First-principles data

strontium gallium nitride SrGaN [P4/nmm] | r2SCAN, for the best-conducting or the mean polarisation | photon energy at which transitions between bands give an ε2 of 1 for the best-conducting or the mean polarisation: 0.76 eV | energy of the lowest plasmon for the best-conducting or the mean polarisation: 0.77 eV
Lu₃B₂N₄ [Immm] | r2SCAN, for the best-conducting or the mean polarisation | photon energy at which transitions between bands give an ε2 of 1 for the best-conducting or the mean polarisation: 0.35 eV | energy of the lowest plasmon for the best-conducting or the mean polarisation: 15.12 eV
strontium indium nitride SrInN [P4/nmm] | r2SCAN+rVV10, for the best-conducting or the mean polarisation | photon energy at which transitions between bands give an ε2 of 1 for the best-conducting or the mean polarisation: 0.42 eV
CaSiB₅ [P4mm] | r2SCAN, for the best-conducting or the mean polarisation | photon energy at which transitions between bands give an ε2 of 1 for the best-conducting or the mean polarisation: 2.12 eV | energy of the lowest plasmon for the best-conducting or the mean polarisation: 2.00 eV
SrB6 [Pm-3m] | r2SCAN, for the best-conducting or the mean polarisation | photon energy at which transitions between bands give an ε2 of 1 for the best-conducting or the mean polarisation: 2.23 eV
SnAgP₂Se₆ [C2] | r2SCAN, for the best-conducting or the mean polarisation | photon energy at which transitions between bands give an ε2 of 1 for the best-conducting or the mean polarisation: 0.65 eV | energy of the lowest plasmon for the best-conducting or the mean polarisation: 0.57 eV
calcium gallium nitride CaGaN [P4/nmm] | r2SCAN, for the best-conducting or the mean polarisation | photon energy at which transitions between bands give an ε2 of 1 for the best-conducting or the mean polarisation: 0.52 eV